First-principles data

crystal & symmetry & method & average linear CTE at 300 K (r2SCAN) [×10⁻⁶ K⁻¹] & average linear thermal expansion coefficient from 300 to 1000 K calculated with r2SCAN [×10⁻⁶ K⁻¹] & Grüneisen γ (300 K, r²SCAN) & r2SCAN thermal pressure coefficient at 300 K [MPa/K] \\
\hline
Ac₃Au₃As₄ & I-43d & r2SCAN, quasi-harmonic to first order & 16.9 & 17.1 & 2.46 & 3.88 \\